formula & symmetry & system & theory & remark & E$_{vac}$ − E$_{CBM}$ [eV] \\
\hline
C$_{12}$H$_{10}$O$_2$PbS$_2$(102) surface & P2$_1$/c, No. 14 & outermost layer H, subsurface 2 H, from the bulk band edges & r2SCAN+rVV10 & - & 3.67 \\
Sr$_2$CuO$_2$(CO$_3$) & I4/m, No. 87 & (101) facet, outermost layer O, subsurface 2 Sr, O and O$_3$C, from the bulk band edges & HSE06 hybrid DFT & - & 1.81 \\
Sr7CaPt2O12 & R32 & (02-21) surface, ending in O (out of Sr2O2) over O and Sr, from the bulk band edges & HSE06 hybrid DFT & - & 1.21 \\
Al4NP3 & R3m & (11-20) surface, 5.5 Å film & BEEF-vdW & - & 4.96 \\
AgPb$_2$ClBr$_4$(100) surface & C2/m, No. 12 & 11.9 Å film & r2SCAN meta-GGA & - & 4.25 \\
InGa$_3$N$_4$(010) surface & Cm, No. 8 & outermost layer InGa$_3$N$_4$, subsurface InGa$_3$N$_4$, from the bulk band edges & HSE06 hybrid DFT & - & 3.79 \\
AgAlTeSe(101) surface & I2$_1$2$_1$2$_1$, No. 24 & outermost layer Te, subsurface Al, from the bulk band edges & r2SCAN+rVV10 & - & 4.18 \\
tin sesquioxide & C2/m, No. 12 & sheet, 1 layer & rVV10 & - & 3.75 \\
orthorhombic silicon diphosphide(001) surface & Pnma, No. 62 & outermost layer P, subsurface 2 P, from the bulk band edges & r2SCAN+rVV10 & - & 4.28 \\
half-Heusler ErAuSn(100) surface & F$\bar{4}$3m, No. 216 & outermost layer a half-occupied layer of Au, subsurface ErSn, from the bulk band edges & r2SCAN meta-GGA & 4f levels left out & 3.77 \\
Ba$_4$TiAs$_4$(210) surface & P$\bar{4}$3n, No. 218 & outermost layer As (out of Ba$_5$As$_2$), subsurface Ba, As, Ba$_2$As (out of Ba$_5$As), Ti, 4 Ba (out of Ba$_5$As) and As, from the bulk band edges & r2SCAN+rVV10 & - & 2.18 \\
SnP2O7 & P-1 & (1-10) surface, ending in O over O and PO, from the bulk band edges & HSE06 hybrid DFT & - & 4.19 \\
RhSbS3 & - & Ir substituting for Rh in a sheet, 1 in 8 & optB86b-vdW & - & 4.89 \\
CsLaSTe(11$\bar{2}$0) surface & R3m, No. 160 & 4.5 Å film & GGA-PBEsol & - & 2.10 \\
delafossite cuprous ferrite(11$\bar{2}$0) surface & - & outermost layer CuFeO$_2$, subsurface CuFeO$_2$, from the bulk band edges & r2SCAN+U & - & 3.88 \\
MgHg$_3$Te$_4$(11$\bar{2}$0) surface & R3m, No. 160 & 4.6 Å film & HSEsol & - & 3.46 \\